Computed values

- cadmium zinc oxide (CdZn₃O₄) (Pmn2₁): r2SCAN with HSE06 band edges p-type doping limit above the VBM 0.17 eV, n-type pinning energy below the conduction band minimum -1.74 eV
- strontium lanthanum selenide (Sr₃La₄Se₈) (C2/m): r2SCAN+rVV10 partial DOS of Sr 4d states at EF per eV and Sr atom 0.26, partial DOS of La 5d states at EF per eV and La atom 0.76, partial DOS of La 4f states at EF per eV and La atom 0.11, partial DOS of Se 4p states at EF per eV and Se atom 0.038
- Sc2PtCuGa4 (Amm2): r²SCAN (remark: metallic, and in good metals electrons carry most of the heat) bulk-to-shear modulus ratio 1.79, longitudinal acoustic velocity 5.13 km/s, S-wave velocity VS 2.90 km/s, average elastic wave velocity vm 3.23 km/s, Debye temperature 379 K, glass limit of κ_lat 0.95 W/(m K)
- nickel palladium silicide (Ni₃PdSi₄) (P2₁/m), isolated Ga impurity: r²SCAN (remark: it replaces Si) ΔH_sol at saturation 0.10 eV, ΔV on adding the solute 1.7 Å³ per solute atom
- barium strontium lead oxide (BaSr₂PbO₅) (Immm): HSE computed band gap 3.05 eV
- intermetallic NiPtZn₂ (Fm-3m): r²SCAN real part of the dielectric function at 633 nm -1.5, Im(ε) at 633 nm 13
- barium strontium silver phosphide (BaSrAg₂P₂) (P-3m1): PET-MAD-S 1.6 (machine-learned potential) isotropic shear modulus μ (Hill approximation) 36.61 GPa, polycrystalline Young's modulus (Hill) 90.13 GPa, c11 124.5 GPa, c12 34.95 GPa, c13 29.36 GPa, c33 79.21 GPa
- nickel aluminum germanide (NiAl₆Ge₂) (P-62m): r²SCAN unscreened intraband plasma energy 5.69 eV, minimum unscreened plasma energy over polarizations 4.97 eV, position of the lowest plasmon resonance 16.87 eV, total solar absorptance of an opaque surface 32 %, luminous transmittance T_lum for a 10 nm thin film 9 %, hyperbolic window width 0.00 eV
- RbKCd2Br6 (C2/c): r2SCAN+rVV10 Vzz at the Rb nucleus 2.94 ×10²¹ V/m², asymmetry parameter of the electric field gradient at Rb 0.86, magnitude of the Rb quadrupole coupling constant 9.48 MHz, position of the highest-frequency peak in the rubidium NQR spectrum 5.29 MHz, Vzz at the K nucleus 0.79 ×10²¹ V/m², asymmetry parameter of the electric field gradient at K 0.07
- zinc antimonide (ZnSb₂) (P2₁/c): r²SCAN shear modulus μ 24 GPa, Young's modulus 62 GPa
- intermetallic Sr₆Pd₂Au (P-31m): r²SCAN shear modulus μ 10.7 GPa, Young's modulus 28.2 GPa, ν 0.31, theoretical density 4.37 g/cm³, inverse volume compressibility 25.3 GPa, universal anisotropy 0.06
- Ag2Al2TeS3 (C2): r2SCAN shifted to the HSE06 gap computed absorption onset relative to the band gap 0.19 eV, direct absorption edge (α = 10 μm⁻¹) 3.85 eV, direct contribution to the absorption coefficient at 589 nm 0.00 per μm, maximum theoretical PV efficiency for a 0.5-micrometer-thick absorber (direct absorption only) 7.2 %
- Lu2ZrN3 (P-3m1): GGA-PBEsol wavenumber of the lowest-lying optical phonon at the Brillouin zone centre (negative if imaginary) 106.7 cm^-1, basal-plane ρe-ph at 300 K 15.10 μΩ cm, phonon-limited electrical resistivity ρc at 300 K 27.31 μΩ cm, e-ph coupling constant 0.371, electron mean free path at 300 K 10.02 nm
- In₂BP₃O₁₂ (P6₃/m), free carriers (electrons): r2SCAN + spin-orbit coupling absolute Seebeck coefficient S(T = 600 K) at doping level N = 1e+18 cm⁻³ -510 uV/K, absolute Seebeck coefficient S(T = 600 K) at doping level N = 1e+19 cm⁻³ -314 uV/K, absolute Seebeck coefficient S(T = 600 K) at doping level N = 1e+20 cm⁻³ -137 uV/K
- intermetallic ZrAuCu₄ (F-43m), under biaxial strain of +1.6% in the (111) plane: PET-MAD-S 1.6 (machine-learned potential) E(ε) − E(0) 5.379 meV per atom, average in-plane stress (tensile positive) 3.800 GPa
- intermetallic SrAu₂Zn₂ (I4/mmm): r²SCAN interband part of Im ε(ω) at a photon energy of 3 eV 4.3, interband part of Im ε(ω) at a photon energy of 5 eV 4.3